DFT results

According to r2SCAN with HSE06 band edges, substitutional As on the Ge site (As_Ge) in GeTa2O6 (space group Cc) has a number of singly occupied orbitals in the +1 charge state of 0.00, a number of singly occupied orbitals in the 0 charge state of 1 and a number of singly occupied orbitals in the -1 charge state of 0.00. At the r2SCAN with HSE06 band edges level, F on O's site in GaAl7O12 (space group R-3) (site 18f at 0.0 0.16 0.25) (remark: further charges may be stable) shows a number of singly occupied orbitals in the +1 charge state of 0.00 and a number of singly occupied orbitals in the 0 charge state of 1. According to r2SCAN with HSE06 band edges, Li on Ca's site in CaInF5 (space group C2/c) (remark: further charges may be stable) has a number of singly occupied orbitals in the 0 charge state of 1 and a number of singly occupied orbitals in the -1 charge state of 0.00. According to r2SCAN with HSE06 band edges, N on Ga's site in GaAl2N3 (space group Cm) (site 2a at 0 0 0) has a number of singly occupied orbitals in the +2 charge state of 0.00, a number of singly occupied orbitals in the +1 charge state of 1, a number of singly occupied orbitals in the 0 charge state of 0.00, a number of singly occupied orbitals in the -1 charge state of 1, a number of singly occupied orbitals in the -2 charge state of 0.00 and a number of singly occupied orbitals in the -3 charge state of 1. According to r2SCAN with HSE06 band edges, substitutional La on the Ba site (La_Ba) in Ba3CdTa2O9 (space group P-3m1) (site 2d at 1/3 2/3 0.34) (remark: further charges may be stable) has a number of singly occupied orbitals in the +1 charge state of 0.00 and a number of singly occupied orbitals in the 0 charge state of 1. At the r2SCAN with HSE06 band edges level, an Al-on-N antisite (Al_N) in 4H-AlN (site 2a at 0 0 0.31) (remark: further charges may be stable) shows a number of singly occupied orbitals in the +4 charge state of 0.00, a number of singly occupied orbitals in the +3 charge state of 1, a number of singly occupied orbitals in the +2 charge state of 2, a number of singly occupied orbitals in the +1 charge state of 1, a number of singly occupied orbitals in the 0 charge state of 0.00 and a number of singly occupied orbitals in the -1 charge state of 1. At the r2SCAN+rVV10 with HSE06 band edges level, K on Ba's site in Ba6Te3SeS2 (space group C2/m) (site 8j at 0.25 0.33 0.73) (remark: further charges may be stable) shows a number of singly occupied orbitals in the 0 charge state of 1 and a number of singly occupied orbitals in the -1 charge state of 0.00. According to r2SCAN with HSE06 band edges, substitutional Cl on the O site (Cl_O) in NaVO2F2 (space group P21) (site 2a at 0.22 0.04 0.56) (remark: further charges may be stable) has a number of singly occupied orbitals in the +1 charge state of 0.00 and a number of singly occupied orbitals in the 0 charge state of 1. According to r2SCAN+rVV10 with HSE06 band edges, Cu on Be's site in α-BeI2 (space group Ibam) has a number of singly occupied orbitals in the 0 charge state of 1 and a number of singly occupied orbitals in the -1 charge state of 0.00. According to r2SCAN with HSE06 band edges, Li on Zn's site in ZnMo2O7 (space group P21) has a number of singly occupied orbitals in the +1 charge state of 0.00, a number of singly occupied orbitals in the 0 charge state of 1 and a number of singly occupied orbitals in the -1 charge state of 0.00. According to r2SCAN+rVV10 with HSE06 band edges, substitutional N on the S site (N_S) in MoSeS (space group P-3m1) has a number of singly occupied orbitals in the 0 charge state of 1 and a number of singly occupied orbitals in the -1 charge state of 0.00. At the r2SCAN with HSE06 band edges level, the S self-interstitial (S_i) in KNaS (space group Pnma) (remark: further charges may be stable) shows a number of singly occupied orbitals in the 0 charge state of 0.00 and a number of singly occupied orbitals in the -1 charge state of 1. According to r2SCAN with HSE06 band edges, Be on Si's site in chalcopyrite BeSiN2 (space group I-42d) has a number of singly occupied orbitals in the +1 charge state of 1, a number of singly occupied orbitals in the 0 charge state of 0.00, a number of singly occupied orbitals in the -1 charge state of 1 and a number of singly occupied orbitals in the -2 charge state of 0.00. At the r2SCAN with HSE06 band edges level, interstitial Sr in SrZrF6 (space group Cmme) (remark: further charges may be stable) shows a number of singly occupied orbitals in the +2 charge state of 0.00, a number of singly occupied orbitals in the +1 charge state of 1 and a number of singly occupied orbitals in the 0 charge state of 0.00.